First-principles data

Compound; Symmetry; Method; Result
caesium niobate (CsNbO3); R3m, No. 160; DFT (r2SCAN); "a-axis lattice constant 5.997 Å; c 7.404 Å; crystal density 5.914 g/cc; mean nearest-neighbour (NN) spacing 2.069 Å; avg. distance from Cs to its 12 NNs 3.013 Å"
GaMgLa3Se7; P6_3, No. 173; hybrid DFT (HSE06); calculated bandgap 2.8 eV